PbNi2F6 [P-31m] was studied in r²SCAN+U, where its zz component of the Pb electric-field-gradient tensor in its principal axis system equals -7.41 ×10²¹ V/m², its lead electric field gradient (EFG) asymmetry parameter equals 0.00, its zz component of the Ni electric-field-gradient tensor in its principal axis system equals 0.32 ×10²¹ V/m², its nickel electric field gradient (EFG) asymmetry parameter equals 0.00, its unsigned quadrupole coupling constant (QCC) of Ni equals 1.24 MHz and its highest ν_NQR(Ni) equals 0.620 MHz.
AgAlO₆Se₂ [Pna2₁] was studied in r²SCAN, where its zz component of the Ag electric-field-gradient tensor in its principal axis system equals -6.52 ×10²¹ V/m², its silver electric field gradient (EFG) asymmetry parameter equals 0.75, its zz component of the Al electric-field-gradient tensor in its principal axis system equals -0.77 ×10²¹ V/m², its aluminum electric field gradient (EFG) asymmetry parameter equals 0.28, its unsigned quadrupole coupling constant (QCC) of Al equals 2.74 MHz and its highest ν_NQR(Al) equals 0.810 MHz.